Computed values

| Crystal | Symmetry | System | Theory | Result |
|---|---|---|---|---|
| La1 Nb1 P2 | R-3m, no. 166 | - | PET-MAD-S 1.6 (machine-learned potential) | VRH shear modulus G 59.59 GPa; polycrystalline Young's modulus (Hill) 149.8 GPa; elastic constant C11 175.6 GPa; elastic constant C12 52.27 GPa; elastic constant C13 76.76 GPa; elastic constant C33 162.7 GPa |
| C17H13N3O2S | P-1 | - | r²SCAN+rVV10 | mean Bader effective charge QB of C 0.27 e; mean Bader effective charge QB of H 0.13 e; mean Bader effective charge QB of O -1.24 e; mean Bader effective charge QB of N -1.29 e; mean Bader effective charge QB of S 0.11 e |
| Fe2 O1 S2 Sr1 | Pmmn, no. 59 | - | r²SCAN and HSE06 | ε(0) 12 |
| F11 O1 V3 | P1, no. 1 | - | hybrid DFT (HSE06) | calculated band gap 3.0 eV |
| Bi1 O2 | C2/c, no. 15 | O 1s level, reference: IrO2, in space group 136 | DFT (r2SCAN) | BE relative to the VBM 527.62 eV; core-level shift (CLS) -2.38 eV; core-level shift excluding final-state screening -3.06 eV; BE shift due to core-hole screening 0.69 eV |
| BeZn2GeP2Se2 | Pmm2 | temperature: 300 | Boltzmann equation in PET-MAD, on a structure that the potential relaxed and DFT didn't | Tr(κL)/3 at 300 K (BTE, ML interatomic potential) 20.23 W/(m·K); κL along the highest-κL direction (BTE, MLIP, 300 K) 24.28 W/(m·K); lattice thermal conductivity along the least conductive direction at 300 K (BTE, machine-learned potential) 14.15 W/(m·K); ratio of largest to smallest principal lattice thermal conductivity at 300 K from the phonon Boltzmann equation with a machine-learnt potential 1.72; average lattice thermal conductivity without isotope scattering at 300 K from the Boltzmann transport equation with a machine-learned interatomic potential 21.79 W/(m·K); MLIP-BTE average phonon linewidth normalized by frequency at 300 K 0.63 % |
| Ca1 Se3 Zn2 | Cc, no. 9 | - | DFT (r2SCAN) | average volume per atom 26 A^3/atom |
| WNiRhPt3 | Cmcm | - | DFT (r2SCAN) | Vzz(W) 8.94 ×10²¹ V/m²; Vzz(Ni) -2.06 ×10²¹ V/m²; electric field gradient asymmetry η at the nickel nucleus 0.23; magnitude of e²qQ/h at the Ni site 8.05 MHz; highest ν_NQR(Ni) 4.06 MHz |